Calculated properties

When monoclinic SrCa5S6 (No. 12) is calculated with r2SCAN, the average phonon frequency of the Sr atoms is 133 cm-1, the average phonon frequency of the Ca atoms is 182 cm-1 and the average phonon frequency of the S atoms is 213 cm-1.

When spinel MnRh2O4 is calculated with r2SCAN+U, the average phonon frequency of the Mn atoms is 194 cm-1, the average phonon frequency of the Rh atoms is 258 cm-1 and the average phonon frequency of the O atoms is 482 cm-1.

When rhombohedral LiAsF6 (No. 148) is calculated with r2SCAN, the average phonon frequency of the Li atoms is 305 cm-1, the average phonon frequency of the As atoms is 354 cm-1 and the average phonon frequency of the F atoms is 356 cm-1.

We ran r2SCAN on monoclinic Ca2HoTaO6 (No. 14) and found that its average phonon frequency of the Ca atoms is 208 cm-1, its average phonon frequency of the Ho atoms is 145 cm-1, its average phonon frequency of the Ta atoms is 177 cm-1 and its average phonon frequency of the O atoms is 410 cm-1.

When gallosilicate sodalite Na4Ga3Si3O12Cl is calculated with r2SCAN, the average phonon frequency of the Na atoms is 188 cm-1, the average phonon frequency of the Ga atoms is 259 cm-1, the average phonon frequency of the Si atoms is 595 cm-1, the average phonon frequency of the O atoms is 502 cm-1 and the average phonon frequency of the Cl atoms is 129 cm-1.

We ran r2SCAN+rVV10 on orthorhombic CsBi2CuS4 (No. 36) and found that its average phonon frequency of the Cs atoms is 66 cm-1, its average phonon frequency of the Bi atoms is 72 cm-1, its average phonon frequency of the Cu atoms is 108 cm-1 and its average phonon frequency of the S atoms is 196 cm-1.

When type-I clathrate Ba4Au3Si20 is calculated with r2SCAN, the average phonon frequency of the Ba atoms is 72 cm-1, the average phonon frequency of the Au atoms is 90 cm-1 and the average phonon frequency of the Si atoms is 293 cm-1.

We ran r2SCAN on triclinic Hf3TiO8 (No. 2) and found that its average phonon frequency of the Hf atoms is 168 cm-1, its average phonon frequency of the Ti atoms is 302 cm-1 and its average phonon frequency of the O atoms is 463 cm-1.

We ran r2SCAN on monoclinic LiCaAlN2 (No. 14) and found that its average phonon frequency of the Li atoms is 456 cm-1, its average phonon frequency of the Ca atoms is 231 cm-1, its average phonon frequency of the Al atoms is 421 cm-1 and its average phonon frequency of the N atoms is 490 cm-1.

When rock-salt ScSb (No. 225) is calculated with r2SCAN+rVV10, the average phonon frequency of the Sc atoms is 188 cm-1 and the average phonon frequency of the Sb atoms is 121 cm-1.

When monoclinic La2CoCrO6 (No. 14) is calculated with r2SCAN+U, the average phonon frequency of the La atoms is 134 cm-1, the average phonon frequency of the Co atoms is 319 cm-1, the average phonon frequency of the Cr atoms is 320 cm-1 and the average phonon frequency of the O atoms is 410 cm-1.

We ran r2SCAN+U on monoclinic Na4FeO3 (No. 9) and found that its average phonon frequency of the Na atoms is 203 cm-1, its average phonon frequency of the Fe atoms is 216 cm-1 and its average phonon frequency of the O atoms is 356 cm-1.